Simulation summary

| compound | symmetry | functional | result |
|---|---|---|---|
| Ca2AlCrO5 | Ima2 | r2SCAN+U | quadrupole coupling size (Al) 8.54 MHz; highest NQR line (Al) 2.56 MHz; field gradient Vzz (Cr) 5.58 ×10²¹ V/m²; field gradient's asymmetry (Cr) 0.19; quadrupole coupling size (Cr) 20.2 MHz; highest NQR line (Cr) 10.2 MHz |
| Mg2Au2Al | P4/mbm, tetragonal | r²SCAN | quadrupole coupling size (Al) 13.2 MHz; highest NQR line (Al) 3.97 MHz |
| Pd2CuGa8 | C2/m, monoclinic | r²SCAN | quadrupole coupling size (Cu) 19.9 MHz; highest NQR line (Cu) 9.96 MHz |
| Mn2PdPt | I4/mmm, tetragonal | r²SCAN | quadrupole coupling size (Pd) 88.6 MHz; highest NQR line (Pd) 26.6 MHz |
| ScHf2Co | Pnma | r²SCAN | quadrupole coupling size (Hf) 1292 MHz; highest NQR line (Hf) 263 MHz; field gradient Vzz (Co) 8.11 ×10²¹ V/m²; field gradient's asymmetry (Co) 0.11; quadrupole coupling size (Co) 82.3 MHz; highest NQR line (Co) 17.6 MHz |
| Li2BaGeTeSe3 | Cm, monoclinic | r2SCAN+rVV10 | quadrupole coupling size (Ba) 13.0 MHz; highest NQR line (Ba) 6.74 MHz; field gradient Vzz (Ge) -0.69 ×10²¹ V/m²; field gradient's asymmetry (Ge) 0.29; quadrupole coupling size (Ge) 3.29 MHz; highest NQR line (Ge) 0.544 MHz |
| K8BaSe6 | I-42m, tetragonal | r2SCAN+rVV10 | quadrupole coupling size (Ba) 62.9 MHz; highest NQR line (Ba) 31.5 MHz |
| Sr2NbO3N | Cmcm | r²SCAN | quadrupole coupling size (Nb) 16.8 MHz; highest NQR line (Nb) 2.80 MHz; field gradient Vzz (N) -3.37 ×10²¹ V/m²; field gradient's asymmetry (N) 0.07; quadrupole coupling size (N) 1.66 MHz; highest NQR line (N) 1.28 MHz |
| Sr2NiPd3As4 | P-4m2, tetragonal | r²SCAN | quadrupole coupling size (Ni) 3.31 MHz; highest NQR line (Ni) 1.66 MHz |
| Ca2GaIrO6 | P2_1/c, monoclinic | r²SCAN | quadrupole coupling size (Ga) 17.5 MHz; highest NQR line (Ga) 8.83 MHz |
| Ti3NiGa2 | P4/mmm, tetragonal | r²SCAN | quadrupole coupling size (Ga) 34.8 MHz; highest NQR line (Ga) 17.4 MHz |
| C10H10ClCrNO3 | P-1, triclinic | r2SCAN+rVV10 | quadrupole coupling size (Cr) 25.4 MHz; highest NQR line (Cr) 12.7 MHz; field gradient Vzz (Cl) 15.2 ×10²¹ V/m²; field gradient's asymmetry (Cl) 0.05; quadrupole coupling size (Cl) 30.1 MHz; highest NQR line (Cl) 15.0 MHz |